Computed values

Q: What does r²SCAN+rVV10 give for Cu1 In1 Pd2 (P4/mmm, tetragonal)?
A: The cell volume (Z = 1) is 60.11 Å³ and the volume per atom is 15.03 Å³.

Q: What does LDA give for Al7 Li1 Sr2 (P-4m2, tetragonal)?
A: The cell volume (Z = 1) is 211.7 Å³ and the volume per atom is 21.17 Å³.

Task: estimate the r²SCAN+rVV10 result for Ag4 Te4 Ti1 (I-42m, tetragonal).
Answer: cell volume (Z = 2) 517.9 Å³ and volume per atom 28.77 Å³

Task: estimate the rVV10 result for Sb1 Si1 Te3 (P21/m, monoclinic).
Answer: cell volume 312.0 Å³ and number of atoms in the cell 10

Q: What does r2SCAN give for C2 La2 N4 O1 (C2/c, monoclinic)?
A: The cell volume (Z = 4) is 500.8 Å³.

Q: What does PBEsol give for Co1 Ge1 Mo1 Rh5 (Pmmm, orthorhombic)?
A: The cell volume (Z = 1) is 106.4 Å³.

Q: What does r²SCAN+U give for Ce1 O7 P2 (P212121, orthorhombic)?
A: The cell volume is 660.4 Å³, the number of atoms in the cell is 40 and the volume per atom is 16.51 Å³.

Task: estimate the HSE06+D3 result for YOBr (R-3m).
Answer: cell volume (hexagonal axes, 18 atoms) 379.7 Å³

Task: estimate the r²SCAN+rVV10 result for Cu2Hg2O5 (P2/c).
Answer: cell volume (Z = 2) 253.8 Å³

Q: What does HSE06 give for Al1 Ga2 N3 Zr6 (C2/m, monoclinic)?
A: The cell volume is 385.2 Å³, the number of atoms in the cell is 24 and the volume per atom is 16.05 Å³.

Task: estimate the r2SCAN result for Co3 Ni1 Si6 W2 (R3m, rhombohedral).
Answer: cell volume (hexagonal axes, Z = 3) 482.3 Å³

Task: estimate the LDA result for O4 S1 Sn1 (Pnma, orthorhombic).
Answer: cell volume (24 atoms) 299.2 Å³ and volume per atom 12.46 Å³